Within r²SCAN, NaBiO2 (space group C2/c) is found to have a density of 7.06 g/cm³, an energy above competing phases of -19 meV/atom and a cohesive energy of 3.74 eV/atom.
Within r²SCAN+rVV10, RbInS2 (space group I-42d) is found to have a formation energy of -1.13 eV/atom.
indium antimonate (space group P21/c) was studied in GGA-PBE, where its calculated band gap equals 0.66 eV.
InVO4 (space group Cmcm) was studied in PET-OMAD, where its rise of pressure for each kelvin at fixed volume and 300 K by a learned potential equals 1.13 MPa/K.
Within GGA-PBEsol, Mg3Hf2Zr (space group P-3m1) is found to have a magnetic moment of 0.00 μB/atom.
Within GGA-PBE, Rb3ScBr4Cl2 (space group C2/c) is found to have a density of 2.75 g/cm³, an energy above competing phases of 1 meV/atom and a cohesive energy of 3.38 eV/atom.
Within GGA-PBEsol, Ga2BAs3 (space group I-4m2) is found to have a lattice constant a of 3.774 Å, a lattice constant c of 16.54 Å, a density of 5.287 g/cm³ and a mean distance to the nearest neighbour of 2.301 Å.
Cs2AgGaCl6 (space group Fm-3m) was studied in r²SCAN+rVV10, where its magnetic moment equals 0.00 μB/atom.
Within DD-r²SCANH with spin-orbit coupling, Zn5TeSe4 (space group R3m) is found to have a calculated band gap of 1.54 eV.
Within r²SCAN+rVV10, ThOF2 (space group I41/amd) is found to have a magnetic moment of 0.00 μB/atom.
Within GGA-PBEsol, SrMgZn4P4 (space group P2/m) is found to have a calculated band gap of 0.33 eV.
Within HSE06, a two-dimensional (2D) nanosheet of W3S4Se2 (biaxial strain ε∥ = +1.5%) (remark: doubtful) is found to have an electron affinity of 3.52 eV.
Zr3Al (space group Pm-3m) was studied in revPBE, where its formation energy equals -0.30 eV/atom.
Within r²SCANh, LiCuZnS2 (space group P3m1) is found to have a magnetic moment of 0.00 μB/atom.
Within GGA-PBE, U3N2Se2 (space group R-3m) is found to have a formation energy of -1.33 eV/atom.
Within r²SCAN, Cs5GdO4 (space group P21) (remark: the magnetic order is undecided) is found to have a magnetic moment of 0.70 μB/atom.